First-principles data

Formula, Symmetry, System, Method, Remark, Result
KBS2O8, P4/ncc, -, r2SCAN, -, K-projected ⟨ωph⟩ 115 cm-1; B-projected ⟨ωph⟩ 831 cm-1; S-projected ⟨ωph⟩ 688 cm-1; O-projected ⟨ωph⟩ 550 cm-1
TaWN2, Cmc21, -, PET-MAD-S 1.6 (machine-learned potential), -, ΔHf -0.75 eV/atom
Ba3As14 (001) [P21/c] on SrNiF6 (10-10) [R-3m], -, -, r2SCAN+rVV10, -, work of separation W_sep 1.02 J m-2; closest atomic contact across the interface 2.18 angstrom; interfacial dipole -1.94 eV
V4Bi3EuO16, P-4m2, -, r2SCAN, -, magnetization 0.20 T
Ir2Ta, C2/m, -, r2SCAN, -, ε2^inter(3 eV) 28; ε2^inter(5 eV) 16
Ce2CsSe5, Cmcm, -, r2SCAN+rVV10, -, plasma frequency 0.44 eV; root-mean-square Fermi velocity 0.41 ×10⁵ m/s; ρλ 166 ×10⁻¹⁶ Ω m²; lowest free-carrier plasma energy 0.02 eV; maximum plasma frequency 0.76 eV; product of resistivity and electron mean free path along the most favourable axis 56.1 ×10⁻¹⁶ Ω m²
MnTlAsI6, P312, -, r2SCAN+U+rVV10, -, nearest-neighbour As–I distance 2.87 angstrom; nearest-neighbour Mn–I distance 2.90 angstrom; nearest-neighbour Tl–I distance 3.40 angstrom
AlIrTi, P-62m, -, r2SCAN, -, reflectivity at 450 nm 54 %; reflectivity at 550 nm 56 %; reflectivity at 633 nm 55 %; reflectivity at 650 nm 57 %
CdI2-type HfSe2, -, conduction electrons, r2SCAN+SOC, "The undoped crystal's own electrons and holes change the coefficient by 10 μV/K or more up to 10¹⁸ per cm³ at 600 K and up to 10¹⁹ at 900 K, and the second set's often at heavier doping and lower temperature too. Those values hang on the gap, and on giving electrons and holes the same relaxation time. r2SCAN usually makes a gap too narrow. HSE06 gives these bands a gap of 0.96 eV", (S²σ/τ)_max at T = 300 K subject to abs(S) ≥ 100 μV/K 25 ×10¹⁰ W/(m K² s)
In2AuBaGe, I4mm, lattice parameters set to BaAuAl2Ge values, OFR2, -, calculated energy gap 0.00 eV
Ir2Zn3Al8, Cmmm, -, r2SCAN, -, D(EF) 0.33 per eV per atom
Ni6Fe5Ge, P4/mmm, -, r2SCAN, -, volumetric mass density 8.61 g/cc; formation energy with respect to competing phases 29 meV atom⁻¹; cohesive energy per atom 4.70 eV/atom; total density of states (TDOS) at EF 0.65 per eV per atom
AgPd6Fe, P4/mmm, -, r2SCAN, -, volume scaling exponent of the magnetic moment 0.25; K 170 GPa
La2AlSn2, Immm, -, r2SCAN, -, m(La) 0.11 μ_B
IrTi6As2, P-62m, -, r2SCAN, -, net spin moment 0.00 μB per atom
GaLaGeH, P3m1, -, Boltzmann equation in r2SCAN+rVV10, "without scattering by electrons; metallic, and in good metals electrons carry most of the heat; the lattice part leaves out scattering by electrons, so may be too high", "lattice thermal conductivity anisotropy ratio κ_max/κ_min at 300 K (BTE, r2SCAN) 1.61; minimum over directions of the lattice thermal conductivity κl at 300 K from r2SCAN Boltzmann transport 2.12 W/m·K; mean κ_lat at T = 300 K obtained by solving the phonon Boltzmann equation with r2SCAN force constants 2.98 W/m·K; mean phonon thermal conductivity κph at 300 K and 20 nm grain size calculated using r2SCAN with van der Waals corrections 1.85 W/m·K"